Calculated properties

With r²SCAN+rVV10, we obtain for amorphous In74Sn26 oxide (remark: a learned potential made the glass) a harmonic heat capacity (100 K) of 0.163 J/(g K), a harmonic heat capacity (150 K) of 0.236 J/(g K), a harmonic heat capacity (200 K) of 0.292 J/(g K), a harmonic heat capacity (250 K) of 0.333 J/(g K), a harmonic heat capacity (300 K) of 0.363 J/(g K) and a harmonic heat capacity (400 K) of 0.399 J/(g K).
With r²SCAN+rVV10, we obtain for amorphous silicon yttrium oxynitride (Si<sub>0.72</sub>Y<sub>0.28</sub>O<sub>0.709</sub>N<sub>0.768</sub>) (remark: a learned potential made the glass) a harmonic heat capacity (100 K) of 0.193 J/(g K), a harmonic heat capacity (150 K) of 0.314 J/(g K), a harmonic heat capacity (200 K) of 0.417 J/(g K), a harmonic heat capacity (250 K) of 0.503 J/(g K), a harmonic heat capacity (300 K) of 0.573 J/(g K) and a harmonic heat capacity (400 K) of 0.676 J/(g K).
Calculations on a-Hf<sub>0.64</sub>Lu<sub>0.3</sub>Ti<sub>0.06</sub>O<sub>1.85</sub> with r²SCAN+rVV10 (remark: a learned potential made the glass) yield a harmonic heat capacity (500 K) of 0.321 J/(g K) and a harmonic heat capacity (600 K) of 0.331 J/(g K).
Calculations on amorphous silicon-boron-carbon (5 at.% Si, 20 at.% B and 75 at.% C, ρ = 2.945 g/cm³) with r²SCAN+rVV10 (remark: a learned potential made the glass) yield a harmonic heat capacity (500 K) of 1.28 J/(g K) and a harmonic heat capacity (600 K) of 1.44 J/(g K).
With r²SCAN+rVV10, we obtain for a-Se<sub>0.45</sub>As<sub>0.2</sub>Te<sub>0.2</sub>Ge<sub>0.15</sub> (remark: a learned potential made the glass) a harmonic heat capacity (100 K) of 0.204 J/(g K), a harmonic heat capacity (150 K) of 0.241 J/(g K), a harmonic heat capacity (200 K) of 0.258 J/(g K), a harmonic heat capacity (250 K) of 0.268 J/(g K), a harmonic heat capacity (300 K) of 0.273 J/(g K) and a harmonic heat capacity (400 K) of 0.279 J/(g K).
With r²SCAN+rVV10, we obtain for a-In<sub>0.36</sub>Al<sub>0.26</sub>Ga<sub>0.24</sub>Sn<sub>0.14</sub>O<sub>1.57</sub> (remark: a learned potential made the glass) a harmonic heat capacity (100 K) of 0.178 J/(g K), a harmonic heat capacity (150 K) of 0.269 J/(g K), a harmonic heat capacity (200 K) of 0.343 J/(g K), a harmonic heat capacity (250 K) of 0.400 J/(g K), a harmonic heat capacity (300 K) of 0.442 J/(g K) and a harmonic heat capacity (400 K) of 0.498 J/(g K).
With r²SCAN+rVV10, we obtain for a-Se<sub>0.89</sub>In<sub>0.06</sub>Ge<sub>0.05</sub> (remark: a learned potential made the glass) a harmonic heat capacity (100 K) of 0.224 J/(g K), a harmonic heat capacity (150 K) of 0.262 J/(g K), a harmonic heat capacity (200 K) of 0.280 J/(g K), a harmonic heat capacity (250 K) of 0.289 J/(g K), a harmonic heat capacity (300 K) of 0.295 J/(g K) and a harmonic heat capacity (400 K) of 0.301 J/(g K).
With r²SCAN+rVV10, we obtain for amorphous Si62B38 oxynitride with 30% N (remark: a learned potential made the glass; the cells have voids) a harmonic heat capacity (500 K) of 1.05 J/(g K) and a harmonic heat capacity (600 K) of 1.13 J/(g K).
Calculations on a-Si<sub>0.52</sub>B<sub>0.34</sub>Mg<sub>0.14</sub>O<sub>1.69</sub> with r²SCAN+rVV10 (remark: a learned potential made the glass) yield a harmonic heat capacity (500 K) of 1.05 J/(g K) and a harmonic heat capacity (600 K) of 1.13 J/(g K).
With r²SCAN+rVV10, we obtain for a-Se<sub>0.75</sub>Ge<sub>0.16</sub>Te<sub>0.09</sub> (remark: a learned potential made the glass) a harmonic heat capacity (500 K) of 0.297 J/(g K) and a harmonic heat capacity (600 K) of 0.299 J/(g K).
Calculations on amorphous Co<sub>0.69</sub>Nb<sub>0.17</sub>W<sub>0.14</sub> alloy with DFT (r2SCAN) (remark: a learned potential made the glass) yield a harmonic heat capacity (500 K) of 0.296 J/(g K) and a harmonic heat capacity (600 K) of 0.298 J/(g K).
Calculations on a-Ta<sub>0.66</sub>Nb<sub>0.18</sub>Zr<sub>0.11</sub>La<sub>0.05</sub>O<sub>2.4</sub> with r²SCAN+rVV10 (remark: a learned potential made the glass) yield a harmonic heat capacity (100 K) of 0.141 J/(g K), a harmonic heat capacity (150 K) of 0.207 J/(g K), a harmonic heat capacity (200 K) of 0.259 J/(g K), a harmonic heat capacity (250 K) of 0.298 J/(g K), a harmonic heat capacity (300 K) of 0.328 J/(g K) and a harmonic heat capacity (400 K) of 0.366 J/(g K).
With r²SCAN+rVV10, we obtain for a-In<sub>0.48</sub>Zn<sub>0.26</sub>Zr<sub>0.26</sub>O<sub>1.5</sub> (remark: a learned potential made the glass) a harmonic heat capacity (500 K) of 0.474 J/(g K) and a harmonic heat capacity (600 K) of 0.487 J/(g K).
With r²SCAN+rVV10, we obtain for amorphous Si95Zr5 oxynitride with 59% N (remark: a learned potential made the glass) a harmonic heat capacity (100 K) of 0.185 J/(g K), a harmonic heat capacity (150 K) of 0.329 J/(g K), a harmonic heat capacity (200 K) of 0.459 J/(g K), a harmonic heat capacity (250 K) of 0.573 J/(g K), a harmonic heat capacity (300 K) of 0.669 J/(g K) and a harmonic heat capacity (400 K) of 0.814 J/(g K).